{"formula": "Sr3Nb5O15", "sg": "P4/mbm", "xc": "PBEsol+DMFT at 600 K, paramagnetic", "DMFT mass renormalization": 1.10, "coefficient of the T-linear electronic heat capacity per formula unit in DMFT [mJ/(mol K²)]": 9.1, "largest instantaneous local magnetic moment along one axis from DMFT [μB]": 1.37, "maximum single-axis long-lived local moment of the paramagnetic phase from DMFT [μB]": 0.08, "Eg (DMFT, paramagnetic) [eV]": 0.0}